Crystal  Symmetry  Functional  Result
AlFe₁₃La₆  No. 140  DFT-r2SCAN  formation energy E_f of the most favorable swap defect between two different elements 0.93 eV
Ga₂Rh₄Ca₃  No. 12  DFT-r2SCAN  number of 4d electrons per rhodium atom in filled states 8.6; centroid of the occupied Rh 4d PDOS (E_F = 0) -2.13 eV; number of 4s electrons per gallium atom in filled states 1.3; centroid of the occupied Ga 4s PDOS (E_F = 0) -6.74 eV; number of 4p electrons per gallium atom in filled states 2.3; centroid of the occupied Ga 4p PDOS (E_F = 0) -2.86 eV
NaN₃ (sodium azide)  No. 123  HSE06@PBE  calculated band gap 3.8 eV
Ni₂Sr₂As₂N  No. 12  DFT-r2SCAN  width of the hyperbolic frequency range 0.00 eV; average interband ε₂ between 800 and 2500 nm 24